According to DFT-r2SCAN, CuAgIn₄ (I4/mcm) has a C_abs/V of a small sphere in water (400–700 nm) of 7.5 μm²/μm³ and a C_abs/V of a small sphere in water (700–1350 nm) of 2.2 μm²/μm³.
According to DFT-r2SCAN, LaYMg₂ (P4/mmm) has a C_abs/V of a small sphere in water (400–700 nm) of 19 μm²/μm³ and a C_abs/V of a small sphere in water (700–1350 nm) of 4.9 μm²/μm³.
At the DFT-r2SCAN level, Sc₂GeP (R3̄m) shows a C_abs/V of a small sphere in water (400–700 nm) of 16 μm²/μm³ and a C_abs/V of a small sphere in water (700–1350 nm) of 7.4 μm²/μm³.
According to DFT-r2SCAN, RbPb2F7 (Cmmm) has a C_abs/V of a small sphere in water (400–700 nm) of 1.6 μm²/μm³ and a C_abs/V of a small sphere in water (700–1350 nm) of 32 μm²/μm³.